Calculated properties

At the r²SCAN level, Ni9Zn2Sb in P4/mmm (remark: metallic, and in good metals electrons carry most of the heat) shows a Pugh's ductility index (B/G) of 2.35, a longitudinal wave velocity of 5.64 km s⁻¹, a shear wave velocity of 2.94 km s⁻¹, an average sound speed v_avg of 3.29 km s⁻¹, a T_Debye of 433 K and a κph,min of 1.3 W/(m·K).
According to r²SCAN, CeNi9In2 in P4/mbm (remark: metallic, and in good metals electrons carry most of the heat) has a Pugh's ductility index (B/G) of 2.26, a longitudinal wave velocity of 5.20 km s⁻¹, a shear wave velocity of 2.75 km s⁻¹, an average sound speed v_avg of 3.07 km s⁻¹, a T_Debye of 384 K and a κph,min of 1.1 W/(m·K).
At the r2SCAN+rVV10 level, ZnMn2O8 in P-3 shows a Pugh's ductility index (B/G) of 1.29, a longitudinal wave velocity of 3.83 km s⁻¹, a shear wave velocity of 2.36 km s⁻¹, an average sound speed v_avg of 2.60 km s⁻¹, a T_Debye of 327 K and a κph,min of 0.85 W/(m·K).
According to r²SCAN, ZrTiZn2 in P4/mmm (remark: metallic, and in good metals electrons carry most of the heat) has a Pugh's ductility index (B/G) of 2.08, a longitudinal wave velocity of 5.41 km s⁻¹, a shear wave velocity of 2.93 km s⁻¹, an average sound speed v_avg of 3.27 km s⁻¹, a T_Debye of 380 K and a κph,min of 0.96 W/(m·K).
According to r2SCAN+U+rVV10, cesium titanium trichloride in C2/m has a Pugh's ductility index (B/G) of 2.19, a longitudinal wave velocity of 3.08 km s⁻¹, a shear wave velocity of 1.64 km s⁻¹, an average sound speed v_avg of 1.83 km s⁻¹, a T_Debye of 180 K and a κph,min of 0.39 W/(m·K).
At the r²SCAN level, Mg6ZnGa in I4/mmm (remark: metallic, and in good metals electrons carry most of the heat) shows a Pugh's ductility index (B/G) of 2.72, a longitudinal wave velocity of 4.82 km s⁻¹, a shear wave velocity of 2.40 km s⁻¹, an average sound speed v_avg of 2.69 km s⁻¹, a T_Debye of 294 K and a κph,min of 0.72 W/(m·K).
At the r²SCAN level, MgIr2Sn in P4/mmm (remark: metallic, and in good metals electrons carry most of the heat) shows a Pugh's ductility index (B/G) of 2.46, a longitudinal wave velocity of 4.62 km s⁻¹, a shear wave velocity of 2.37 km s⁻¹, an average sound speed v_avg of 2.65 km s⁻¹, a T_Debye of 315 K and a κph,min of 0.83 W/(m·K).
At the r²SCAN level, Y2CSe in P6_3/mmc shows a Pugh's ductility index (B/G) of 1.43, a longitudinal wave velocity of 6.04 km s⁻¹, a shear wave velocity of 3.64 km s⁻¹, an average sound speed v_avg of 4.02 km s⁻¹, a T_Debye of 439 K and a κph,min of 0.99 W/(m·K).